[r2SCAN+rVV10 with HSE06 band edges] LiInSe2 (Pna21), Mg on In's site, in the growth that favours it most: formation energy with Fermi level in mid gap = 0.36 eV
[AM05] Zn4P2BrCl (I-4): energy of formation = -0.4 eV per atom
[r2SCAN+rVV10] PdC10N2H10Cl2 (P-1): calculated least direct gap = 2.75 eV
[r2SCAN+rVV10] Ba4K2O5 (R-3m, no. 166): energy of formation = -2.3 eV per atom
[r2SCAN+U+rVV10] Mn2AgCsCl6 (C2/c, no. 15): net moment = 0.0 μB per atom
[r2SCAN+rVV10 shifted to the HSE06 gap] OsCsOBr4 (C2/m, no. 12): refractive index at long wavelengths = 3.36, electronic permittivity = 11.3, refractive index at 589 nm = 1.94, birefringence at long wavelengths = 1.422, birefringence at 589 nm = 1.850, onset of direct absorption at 1 per μm = 0.38 eV
[DFT-r2SCAN] Y2ScCu4Ge4 (Immm): states at the Fermi level = 0.19 per eV per atom
[DFT-r2SCAN] HfZrCr4 (F222): quadrupole coupling size (Zr) = 12.1 MHz, highest NQR line (Zr) = 3.54 MHz, field gradient Vzz (Cr) = -1.67 ×10²¹ V/m², field gradient's asymmetry (Cr) = 0.79, quadrupole coupling size (Cr) = 6.06 MHz, highest NQR line (Cr) = 3.33 MHz